Computed values

tetragonal Si<sub>4</sub>C<sub>3</sub>Ge (space group I-42m), uniaxial [110] strain of +1%, laterally clamped by HSE06 => calculated band gap E<sub>g</sub> 0.76 eV
monoclinic NaLi<sub>2</sub>Sb<sub>3</sub>S<sub>6</sub> (space group C2/m) by r2SCAN => nearest-neighbour Li–S distance 2.51 Å, nearest-neighbour Sb–S distance 2.52 Å, nearest-neighbour Na–S distance 2.86 Å